Calculated properties

formula; space group; case; experimental value; functional; remark; result
novgorodovaite (Ca2(C2O4)Cl2·2H2O); -; -; -; DFT (r2SCAN); -; "field gradient Vzz (Ca) 1.33 ×10²¹ V/m²; field gradient's asymmetry (Ca) 0.75; quadrupole coupling size (Ca) 1.31 MHz; highest NQR line (Ca) 0.264 MHz; field gradient Vzz (H) 3.54 ×10²¹ V/m²; field gradient's asymmetry (H) 0.11"
C14H19BF2O3; P-1; -; -; r²SCAN+rVV10 shifted to the HSE06 gap; -; "refractive index at 589 nm (at 47° from a) 1.58; refractive index at 589 nm (at 27° from c) 1.66; refractive index at 589 nm (at 36° from b) 1.76"
FePd6Cu2; Fmmm, No. 69; -; -; DFT (r2SCAN); -; "site moments (Fe) 3.55 μB; site moments (Cu) 0.05 μB"
MgCuZn; Imma, No. 74; -; -; DFT (r2SCAN); -; volume 15 Å³/atom
Mn16SbO31; Cm, No. 8; -; -; r²SCAN+U; the magnetic order is undecided; net moment 1.1 μB/atom
SrTeO3 (10-1); P21/c, No. 14; O termination above O and O; -; DFT (r2SCAN); -; outer atoms move out from slab middle (O) -0.11 Å
Y4IrSe3; Cmmm, No. 65; at the lattice parameters of Y4IrS3; -; DFT (r2SCAN); -; "mean distance to the nearest neighbour 2.766 Å; mean distance from the Se site to its 6 nearest neighbours 2.849 Å"
BeZnSn2As4; I-4, No. 82; 600 K; -; DFT (r2SCAN); -; "lattice thermal conductivity within one 100 nm grain (a) 4.4 W/(m K); lattice thermal conductivity within one 100 nm grain (b) 4.4 W/(m K); lattice thermal conductivity within one 100 nm grain (c) 3.7 W/(m K)"
wolframite-type InVO4; P2/c, No. 13; native vanadium interstitial, defect formation energy minimized over growth conditions; -; r²SCAN with HSE06 band edges; further charges may be stable; "formation energy with Fermi level at valence band top (charge +4) -7.39 eV; formation energy with Fermi level at valence band top (charge +3) -5.48 eV; formation energy with Fermi level at valence band top (charge +2) -3.33 eV; formation energy with Fermi level at valence band top (charge +1) -1.04 eV"
Ra2MgAs2; Ibam, No. 72; -; -; hybrid DFT (HSE06); -; theoretical band gap 1.3 eV
Mg2GeO4; I-42m, No. 121; -; Mg2GeO4 (olivine, Pnma): density 4.018 g/cm³ (298 K); DFT (r2SCAN); -; "density 3.298 g/cm³; mean distance to the nearest neighbour 1.819 Å; lattice constant a 4.855 Å; lattice constant c 7.913 Å; mean distance from the Mg site to its 4 nearest neighbours 1.983 Å"
CuAl5Se8; F-43m; -; -; DFT (r2SCAN); no self-trapped carrier was found; hole self-trapping energy 0.00 eV
Ca2MgI6; P-31m, No. 162; -; -; r²SCAN+rVV10; -; energy of formation -1.6 eV/atom
Ti3CuC; Cmcm, No. 63; -; -; DFT (r2SCAN); -; "unscreened plasma energy of free electrons 2.70 eV; least unscreened plasma energy over polarisations 2.19 eV; lowest plasmon 15.21 eV; plasmonic quality −ε1/ε2 at 633 nm 0.11; sunlight absorbed by an opaque piece 46 %; daylight through a 10 nm film 34 %"
Bi2CmO4Cl; P4/mmm, No. 123; -; -; hybrid DFT (HSE06); -; theoretical least direct gap 1.65 eV
SrPb4SeS4; Imm2, No. 44; -; -; MACE-MPA-0 (machine-learned potential); -; "transverse speed of sound in a polycrystal 1.897 km/s; elastic Debye temperature 207.3 K"
CaPd3O4; Pm-3n; electrons; -; r²SCAN + spin-orbit coupling; The undoped crystal's own electrons and holes change the coefficient by 10 μV/K or more up to 10²⁰ per cm³ at 300 K, up to 10²¹ at 600 K and up to 10²¹ at 900 K, and the second set's often at heavier doping and lower temperature too. Those values, of which some even have their sign reversed, hang on the overlap, and on giving electrons and holes the same relaxation time. r2SCAN can close a real gap; "Seebeck coefficient at 900 K (doping 1e+18 per cm³) 26 μV/K; Seebeck coefficient at 900 K (doping 1e+19 per cm³) 26 μV/K; Seebeck coefficient at 900 K (doping 1e+20 per cm³) 18 μV/K; Seebeck coefficient at 900 K (doping 1e+21 per cm³) -39 μV/K"
CaCo2GeAs; I4mm, No. 107; -; -; DFT (r2SCAN); -; "elastic constant (C11) 192 GPa; elastic constant (C12) 34.0 GPa; elastic constant (C13) 58.9 GPa; elastic constant (C33) 136 GPa; elastic constant (C44) 65.0 GPa; elastic constant (C66) 64.7 GPa"
TlLuTe2; R-3m, No. 166; native Te interstitial; -; r²SCAN+rVV10 with HSE06 band edges; -; "zero phonon line (hole capture at charge -1) 0.59 eV; relaxation energy (hole capture at charge -1) 0.42 eV"
In3GaAl3P7; R3m, No. 160; -; -; DFT-PBEsol; -; energy of formation -0.4 eV/atom
Ca3LaSb3; P213, No. 198; 121Sb Mössbauer spectrum; -; r²SCAN+rVV10; -; "isomer shift against InSb (Sb) 1.36 mm/s; quadrupole coupling (Sb) -3.15 mm/s; field gradient Vzz (Sb) 7.18 ×10²¹ V/m²; field gradient's asymmetry (Sb) 0.86"
α-Ta2C; P-3m1, No. 164; -; -; DFT-PBEsol; -; "density of states within about 0.2 eV of the Fermi level 0.241 states/eV per atom; Drude plasma energy (mean over directions) 3.589 eV; Drude plasma energy (in the basal plane) 3.457 eV; Drude plasma energy (along c) 3.839 eV; resistivity times mean free path, ρλ (mean over directions) 22.69 10⁻¹⁶ Ω m²; resistivity times mean free path, ρλ (in the basal plane) 24.40 10⁻¹⁶ Ω m²"
Mg2Zn5S7; R3m, No. 160; -; -; SOGGA; -; energy of formation -0.9 eV/atom
K2NiF4-type SrLaCoO4; I4mm, No. 107; -; -; r²SCAN+U; -; energy of formation -2.7 eV/atom